Simulation summary

compound	space group	functional	result	measured
hexagonal Rb4K2SbAs	P-6m2	r2SCAN+rVV10	atomic volume 43 Å³ per atom	-
trigonal CaPtTeO6	P312	DFT (r2SCAN)	avg. Bader charge (Ca) 1.68 e; avg. Bader charge (Pt) 1.65 e; avg. Bader charge (Te) 3.35 e; avg. Bader charge (O) -1.11 e	-
kamchatkite (KCu3O(SO4)2Cl)	Pnma	r2SCAN+U	E_hull 0.0 meV/atom; density 3.55 g cm⁻³	KCu3O(SO4)2Cl (kamchatkite, Pna21): density 3.48 g/cm³ (measured specific gravity)
trigonal AgSeF6	P312	DFT (r2SCAN)	daylight transmittance of a 10 nm film 95 %; spectral extent of optical hyperbolicity 0.02 eV; average imaginary part of the interband relative permittivity (800–2500 nm) 2.6	-